First-principles data

Cu2VO5 (space group Pnma) | r2SCAN | magnetic moment per formula unit 1.00 μB
PdSeO3 (space group P2_1/m) | r2SCAN+rVV10 | magnetic moment per formula unit 0.00 μB
ScHO (space group R-3m) | r2SCAN | magnetic moment per formula unit 0.00 μB
AgI8Br (space group P1) | r2SCAN+rVV10 | magnetic moment per formula unit 0.00 μB
MoO2-type TcO2 | r2SCAN | magnetic moment per formula unit 0.00 μB
VTe2 (space group P-3m1) | r2SCAN+rVV10 (remark: other calculations of this phase find no net moment) | magnetic moment per formula unit 1.33 μB
KZr5Se6 (space group P-6m2) | r2SCAN (remark: the magnetic order is undecided) | magnetic moment per formula unit 0.00 μB
CoPd3 (space group C2/m) | LDA (remark: another spin order may be lower) | magnetic moment per formula unit 2.8 μB
NiB3 (space group P-1) | r2SCAN | magnetic moment per formula unit 0.00 μB
BiAuO2 (space group C2/c) | r2SCAN | magnetic moment per formula unit 0.00 μB
Ni2BeSi2 (space group P-3m1) | r2SCAN | magnetic moment per formula unit 0.00 μB
Ti4Cr2C3As3 (space group C2/c) | r2SCAN | magnetic moment per formula unit 0.00 μB
Be4Si3BC3N (space group P63mc) | r2SCAN | magnetic moment per formula unit 0.00 μB
Lu2NiSn6 (space group Cmmm) | r2SCAN | magnetic moment per formula unit 0.00 μB
Sn3Se4 (space group Pbam) | r2SCAN+rVV10 | magnetic moment per formula unit 0.00 μB
BaFe2AsP (space group I4mm) | r2SCAN | magnetic moment per formula unit 0.00 μB
CsCdGa3Sn4Te4 (space group P-3m1) | r2SCAN+rVV10 | magnetic moment per formula unit 0.00 μB
Mn4CoSb4 (space group P-6m2) | r2SCAN | magnetic moment per formula unit 15.97 μB
LaTaO3(TeO3) (space group P2_1/m) | PBE | magnetic moment per formula unit 0.00 μB
WRh (space group Pmma) | r2SCAN | magnetic moment per formula unit 0.00 μB
Al4CO4 (space group I-4) | r2SCAN | magnetic moment per formula unit 0.00 μB
Y8ZnSc18N27 (space group P3m1) | r2SCANh | magnetic moment per formula unit 0.00 μB
BaHgGe2O6 (space group C2/c) | r2SCAN | magnetic moment per formula unit 0.00 μB
CsSbS6 (space group Pmn2_1) | r2SCAN+rVV10 | magnetic moment per formula unit 0.00 μB